DFT results

Sr2CoCuSn4 in Amm2 / r²SCAN / magnetic moment 0.00 μB per formula unit
VLiI2F in P2/m / LDA / magnetic moment per formula unit 0.00 μB
YNi2B2C in I4/mmm / HSE06 / magnetic moment per formula unit 0.00 μB
FeRu2(CO)6Cl6·2H2O in P2_1/c / r2SCAN+U+rVV10 / total spin moment 4.00 μB per formula unit
K4HgP2 in R-3m / HSE06 / magnetic moment 0.00 μB/formula unit
PuAl3 in R-3m / r²SCAN (remark: not the ground state) / net moment 5.25 μB/formula unit
Li4Mg4Pt2Au2In3Al in Cmm2 / r²SCAN / magnetic moment per formula unit 0.00 μB
Mn3Sb in Cmcm / r²SCAN (remark: other calculations of this phase find no net moment) / magnetic moment 11.76 μB per formula unit
Bi2TeS2 in R-3m / rev-vdW-DF2 / magnetic moment 0.00 μB per formula unit
Bi2O2Se in I4/mmm / r2SCAN+D4 / magnetic moment 0.00 μB/formula unit
Sc3TiO6 in P2_1/m / r²SCAN / total spin moment 0.00 μB/formula unit
Zn2MnTe3 in Cc / r2SCAN+rVV10 / magnetic moment 0.00 μB/formula unit
MAX-phase Cr2GaN / r²SCAN / net moment m per formula unit 0.00 Bohr magnetons
La3GaSe6 in Cmc2_1 / r2SCAN+rVV10 / total spin moment per formula unit 0.00 μB
Gd3IrTe2 in P2_1/m / r2SCAN+rVV10 / total spin moment per formula unit 7.35 μB
CoPdCu2N in P4/mmm / WC (remark: another spin order may be lower) / total spin moment 1.52 μB per formula unit
HfZrC in C2/m / r²SCAN / total spin moment 0.00 μB per formula unit
Pa2NiIn4Sb2 in I4/mmm / r²SCAN / total spin moment per formula unit 0.00 μB
AgC6F5 in P-1 / r2SCAN+rVV10 / total magnetic moment 0.00 μB per formula unit
Ra3Fe4O8Cl2 in C2/m / r²SCAN / net moment per formula unit 0.00 μB
Li2AuSb in R3m / r2SCAN+rVV10 / total spin moment 0.00 μB per formula unit
Ni3Zn22 in C2/m / r²SCAN / total magnetic moment per formula unit 0.00 μB
Sr2Fe3O5 in Cmmm / PBEsol (remark: another spin order may be lower) / net moment m per formula unit 9.03 Bohr magnetons
Hf2Te3 in R-3 / r²SCAN / total spin moment 0.00 μB/formula unit